{"formula": "W7Ir11Zn2", "sg": "Pmm2", "xc": "DFT (PBE)", "magnetic moment per formula unit [μB]": 0.00}